Simulation summary

| Crystal | Symmetry | Case | Functional | Remark | Result | experiment |
|---|---|---|---|---|---|---|
| Fe7CoN2 | Fm-3m | - | DFT (r2SCAN) | - | magnetic moment per atom 2.09 μB per atom | - |
| amorphous Nb2O5-Al2O3-HfO2 (27.7 mol% Nb2O5 and 26.2 mol% Al2O3, balance HfO2) | - | - | r2SCAN with HSE06's shift | a learned potential made the glass | computed E_Tauc 4.43 eV; RI at 633 nm 2.014 | - |
| CsMo3Se3 | P63/m | - | r2SCAN+rVV10 | - | elastic tensor component C11 40.7 GPa; elastic tensor component C12 19.7 GPa; elastic tensor component C13 12.7 GPa; elastic tensor component C33 224 GPa; elastic tensor component C44 15.4 GPa | - |
| Ga4Ge2RuY2 | I4/mmm | - | DFT (r2SCAN) | - | absorption cross section per particle volume (C_abs/V) for a small sphere immersed in water, 400 to 700 nm 13 μm²/μm³; absorption cross section per particle volume (C_abs/V) for a small sphere immersed in water, 700 to 1350 nm 6.2 μm²/μm³ | - |
| Br23Cs8Pb8Tl | Cm | (031)-oriented surface | r2SCAN+rVV10 | - | surface energy 0.25 J/m² | - |
| BaLaTiN3 | P21/c | - | DFT (r2SCAN) | - | magnetic moment per atom 0.00 μB per atom | - |
| Au2Gd2Sn | P4/mbm | (100)-oriented surface, terminated by a half layer of Sn over Au | DFT (r2SCAN) | - | half the trace of the surface stress tensor (tensile positive) 1.9 N/m | - |
| IrK2Na2O4 | P21/c | (010)-oriented surface, terminated by 2 O over 2 Na, from the bulk band edges | hybrid DFT (HSE06) | - | surface IP 4.56 eV | - |
| GeNb5Sn2 | I4/mcm | - | DFT (r2SCAN) | - | Nb 4d orbital occupancy per atom 4.3; centroid of the occupied Nb 4d PDOS (E_F = 0) -2.21 eV; Sn 5s orbital occupancy per atom 1.2; centroid of the occupied Sn 5s PDOS (E_F = 0) -8.49 eV; Sn 5p orbital occupancy per atom 2.8; centroid of the occupied Sn 5p PDOS (E_F = 0) -3.39 eV | - |
| Au2CaPd3 | Cmmm | - | DFT (PBEsol) | - | cell volume per atom 18.5 Å^3/atom | - |
| GeNiO6Y2 | P21/c | - | r2SCAN+U | - | Pugh's ductility index (B/G) 2.13; longitudinal acoustic velocity 7.15 km s⁻¹; transverse sound velocity 3.84 km s⁻¹; Debye-averaged speed of sound 4.29 km s⁻¹; Debye temperature 576 K; minimum lattice thermal conductivity κ_min 1.7 W m⁻¹ K⁻¹ | - |
| Br6Cs2GaNa | Fm-3m | lattice fixed to that of Cs2NaInBr6 | BEEF-vdW | - | Voigt–Reuss–Hill shear modulus 7.37 GPa; modulus of elasticity (Hill average) 18.31 GPa; C11 20.13 GPa; C12 7.70 GPa; C44 8.26 GPa | - |
| AgCaMg4 | Pmma | - | DFT (r2SCAN) | metallic, and in good metals electrons carry most of the heat | Pugh's ductility index (B/G) 1.99; longitudinal acoustic velocity 4.83 km s⁻¹; transverse sound velocity 2.65 km s⁻¹; Debye-averaged speed of sound 2.95 km s⁻¹; Debye temperature 302 K; minimum lattice thermal conductivity κ_min 0.67 W m⁻¹ K⁻¹ | - |
| C15 Cr2Ti | - | - | DFT (r2SCAN) | - | shear modulus μ 79.5 GPa; modulus of elasticity in tension 212 GPa; Poisson's ratio σ 0.33; D_calc 6.35 g/cm3; bulk modulus under hydrostatic loading 213 GPa; universal anisotropy factor A_U 0.09 | Cr2Ti (C14, P63/mmc): bulk modulus 159 GPa |
| Ce3PuRb4S8 | R-3m | - | r2SCAN+rVV10 | - | in-plane (ab) electron effective mass 14 m0 | - |
| A15 GaV3 | - | - | DFT (r2SCAN) | - | V 3d PDOS at E_F (states/eV/V atom) 0.97; Ga 4s PDOS at E_F (states/eV/Ga atom) 0.018; Ga 4p PDOS at E_F (states/eV/Ga atom) 0.24 | - |